crystal; symmetry; functional; remark; result
MgHgS2; P-4m2; r²SCAN; -; "volume of the unit cell (4 atoms) 97.00 Å³; volume per atom 24.25 Å³"
GaAl2PAs2; I-4m2; PBE+D3; -; "volume of the unit cell 268.6 Å³; number of formula units Z 2"
Ca2MgPd2; Immm; GGA-PBEsol; -; "volume of the unit cell 220.5 Å³; number of atoms in the cell 10; volume per atom 22.05 Å³"
TaSi3C4; Amm2; GFN1-xTB (tight binding); -; "volume of the unit cell 190.7 Å³; number of formula units Z 2"
MgZn2SSe2; Cm; GGA-PBEsol; -; "volume of the unit cell 269.0 Å³; number of formula units Z 2"
CaMg3Rh; P21/m; r²SCAN; -; volume of the unit cell (Z = 2) 227.8 Å³
Li3Cr3Te4I4; R3m; r²SCAN; -; volume of the unit cell (hexagonal axes, 42 atoms) 1223 Å³
SrCu; P63/mmc; r²SCAN; -; volume of the unit cell (8 atoms) 249.6 Å³
YGaN2; R-3m; revPBE; -; "volume of the unit cell (hexagonal axes) 150.1 Å³; number of formula units Z 3; volume per atom 12.51 Å³"
ordered As0.5P1.5Bi; Cm; rVV10; -; "volume of the unit cell 323.9 Å³; number of atoms in the cell 12"
InAl3N4; P3m1; GGA-PBE; -; "volume of the unit cell 95.58 Å³; number of formula units Z 1"
IrCo2Ni; P4/mmm; PET-OMat-S (machine-learned potential); not the ground state; "volume of the unit cell 47.50 Å³; number of atoms in the cell 4"